{"compound": "LaThCo4B4", "space_group": "P4/mmm", "method": "r2SCAN meta-GGA", "volume [Å³/atom]": 12.9}
{"compound": "Sr5CaAg6", "space_group": "Immm", "method": "r2SCAN meta-GGA", "absorption of a small sphere in water (400 to 700 nm) [μm²/μm³]": 32, "absorption of a small sphere in water (700 to 1350 nm) [μm²/μm³]": 15}
{"compound": "C6H2N14O4", "space_group": "P21/c", "method": "r2SCAN+rVV10", "energy of formation [eV/atom]": 0.22}
{"compound": "BaRh2AsP", "space_group": "Cmcm", "method": "r2SCAN meta-GGA", "states at the Fermi level per eV per atom of its element (Ba 5d)": 0.34, "states at the Fermi level per eV per atom of its element (Rh 4d)": 0.52, "states at the Fermi level per eV per atom of its element (As 4s)": 0.026, "states at the Fermi level per eV per atom of its element (As 4p)": 0.33, "states at the Fermi level per eV per atom of its element (P 3p)": 0.20}